First-principles data

According to DFT-r2SCAN, GaNi6La12 (Im-3, no. 204) has an elastic constant (C11) of 59.7 GPa, an elastic constant (C12) of 29.6 GPa and an elastic constant (C44) of 9.8 GPa.
According to DFT-r2SCAN, Ga2Cr2V (C2/m, no. 12) has an elastic constant (C11) of 242 GPa, an elastic constant (C12) of 83.7 GPa, an elastic constant (C13) of 38.1 GPa, an elastic constant (C22) of 157 GPa, an elastic constant (C23) of 66.3 GPa and an elastic constant (C33) of 177 GPa.